Calculated properties

formula, symmetry, theory, result
tetragonal Ta5Ge3(110)/rhombohedral Pt2Te3(0001), -, r²SCAN+rVV10, W_sep 1.81 J m-2; minimum atom–atom distance between film and substrate 2.68 Å; work function of Ta5Ge3 minus that of Pt2Te3 -0.57 eV
Tl3Th, Pm-3m, r2SCAN, reflectivity (450 nm) 54 %; reflectivity (550 nm) 70 %; reflectivity (633 nm) 72 %; reflectivity (650 nm) 73 %